Mg-Ag-Au compound Mg$_2$AgAu$_3$ in #12 by r²SCAN -> unscreened plasma energy of free electrons 6.21 eV, least unscreened plasma energy over polarisations 5.87 eV, plasmonic quality −ε1/ε2 at 633 nm 1.2, sunlight absorbed by an opaque piece 24 %, daylight through a 10 nm film 30 %, width of hyperbolic range 0.00 eV
Sr-Pd-Ag-Ga compound Sr$_2$Pd$_3$AgGa$_4$ in #115 by r²SCAN (remark: metallic, and in good metals electrons carry most of the heat) -> bulk over shear modulus 4.21, longitudinal sound speed 3.87 km/s, transverse sound speed 1.64 km/s, mean sound speed 1.86 km/s, Debye temperature 203 K, minimum lattice thermal conductivity 0.53 W/(m K)